DFT results

Crystal & Symmetry & Method & Result \\
\hline
Ru$_{3}$Nb$_{2}$Zr & P4/mmm & r2SCAN & ρλ figure of merit along the worst transport axis 12.3 ×10⁻¹⁶ Ω m²; current spin polarisation P 6 % \\
Ru$_{3}$Ta & R$\bar{3}$m & r2SCAN & ρλ figure of merit along the worst transport axis 9.79 ×10⁻¹⁶ Ω m² \\
VNi6Zn & P4/mmm & r2SCAN & ρλ figure of merit along the worst transport axis 24.5 ×10⁻¹⁶ Ω m²; current spin polarisation P -9 % \\
NbTi$_{4}$C$_{4}$ & I4/m & r2SCAN & ρλ figure of merit along the worst transport axis 18.5 ×10⁻¹⁶ Ω m² \\
TaTiB$_{4}$ & P6/mmm & r2SCAN & ρλ figure of merit along the worst transport axis 8.64 ×10⁻¹⁶ Ω m² \\
AuIrHfSc & P4mm & r2SCAN & ρλ figure of merit along the worst transport axis 15.5 ×10⁻¹⁶ Ω m² \\
Pd$_{3}$NiTiHf$_{2}$As$_{4}$ & Pm & r2SCAN & ρλ figure of merit along the worst transport axis 456 ×10⁻¹⁶ Ω m² \\
IrCa & P6$_{3}$/mmc & r2SCAN & ρλ figure of merit along the worst transport axis 100 ×10⁻¹⁶ Ω m² \\
Rh$_{3}$La & R$\bar{3}$m & r2SCAN & ρλ figure of merit along the worst transport axis 14.1 ×10⁻¹⁶ Ω m² \\
Sc5PtCu2 & I4/mcm & r2SCAN & ρλ figure of merit along the worst transport axis 41.8 ×10⁻¹⁶ Ω m² \\
Ga$_{3}$Pt$_{4}$Sr$_{2}$Sb & P$\bar{4}$m2 & r2SCAN & ρλ figure of merit along the worst transport axis 49.8 ×10⁻¹⁶ Ω m² \\
NiRh4Pd & P4/mmm & r2SCAN & ρλ figure of merit along the worst transport axis 7.23 ×10⁻¹⁶ Ω m²; current spin polarisation P -16 % \\